We ran HSE on HfSnAs2 (#187) and found that its calculated energy band gap is 0.00 eV.
When Nb2CN (#51) is calculated with HSEsol, the calculated energy band gap is 0.00 eV.
When yttrium fluoroselenide (#12) is calculated with rev-vdW-DF2, the calculated energy band gap is 2.35 eV.
When Tl2AgCaCl5 (#36) is calculated with r²SCAN+rVV10, the calculated energy band gap is 3.42 eV.